Computed values

C10H12Cl2CuN4O2 [P-1] was studied in r2SCAN+rVV10, where its shear modulus equals 7.3 GPa, its Young's modulus equals 18.8 GPa, its Poisson ratio equals 0.30, its density equals 1.93 g/cm³, its hydrostatic bulk modulus equals 14.9 GPa and its universal anisotropy index equals 2.8.
Bi16O25 [I-42m] was studied in r²SCAN (remark: has imaginary modes; without LO-TO splitting), where its top optical phonon equals 655 cm-1.
Within r²SCAN, the (001) surface plane of Zr2CoH5 [P4/ncc] (CoH (out of CoH2) termination above 4 H) is found to have a tensile surface stress averaged over directions of 0.3 N/m.
Within r2SCAN+rVV10 shifted to the HSE06 gap, RbLuMnTe3 [Cmcm] is found to have a refractive index at 589 nm (along a) of 2.94, a refractive index at 589 nm (along b) of 2.58 and a refractive index at 589 nm (along c) of 3.00.
Within r²SCAN, RbIrS2 [R-3m] is found to have an energy above hull of 0.0 meV/atom, a cohesive energy of 4.28 eV/atom, a density of 6.73 g/cm³ and a formation energy with spin-orbit coupling of -0.840 eV/atom.
copper metavanadate [P-1] was studied in PBEsol, where its energy of formation equals -1.98 eV/atom.
La2Ru2In [Immm] was studied in r²SCAN, where its resistivity times mean free path along worst axis equals 18.9 ×10⁻¹⁶ Ω m².
LiLaSe2 [R-3m] was studied in HSE06, where its computed band gap equals 2.39 eV.
Within r2SCAN+U, YMo2F11 [Ibam] is found to have an electron density of states mass of 3.5 m_e, an effective density of conduction states at 300 K of 1.6e+20 per cm³, a distance to the next conduction band of its spin of 0.25 eV, a hole mass of 11 m_e, a hole density of states mass of 16 m_e and an effective density of valence states at 300 K of 1.7e+21 per cm³.
B3AlP3As [Pmm2] was studied in PBEsol, where its energy of formation equals -0.21 eV/atom.
Molybdenum substituting for tantalum (Mo(Ta)) (site 3 of 3) in Ta3WO6 [R3] (1 in 12) was studied in r²SCAN (remark: doubtful: the cells may differ in a second way, such as a distortion that only some of them made, so their differences needn't come from the stated change), where its substitution energy equals -0.51 eV.
Within HSE06, ZrTaONS2 [P21] is found to have a computed band gap of 2.78 eV.
Within r²SCAN, SrEuMgWO6 [F-43m] is found to have a nearest neighbours (W–O) of 1.92 Å, a nearest neighbours (Mg–O) of 2.03 Å, a nearest neighbours (Eu–O) of 2.79 Å and a nearest neighbours (Sr–O) of 2.79 Å.
a Pm-3m SrTiO3(110)/Pbam Pb3O4(100) stack was studied in r2SCAN+rVV10, where its work of separation equals 1.12 J/m², its shortest distance across equals 1.97 Å and its interface dipole equals -0.10 eV.
Within r2SCAN+rVV10, Rb6I3Br2Cl [C2/m] is found to have a field gradient Vzz (Br) of -1.65 ×10²¹ V/m², a field gradient's asymmetry (Br) of 0.31, a quadrupole coupling size (Br) of 12.3 MHz, a highest NQR line (Br) of 6.27 MHz, a field gradient Vzz (Cl) of -0.62 ×10²¹ V/m² and a field gradient's asymmetry (Cl) of 0.75.
A neutral calcium vacancy (V(Ca)) in BaCaZnS3 [Cmcm] (36-atom cell) was studied in rMS-RPBEl (remark: doubtful: the moment doesn't fit the electron count, so bands are partly filled on this k-mesh), where its net spin moment of the cell equals 1.501 μB and its largest spin moment on one atom equals 0.152 μB.